Calculated properties

compound & symmetry & functional & cell volume V (Z = 1) [Å³] \\
\hline
Br$_5$Cs$_2$In & P4/mmm & GGA-PBEsol & 318.4 \\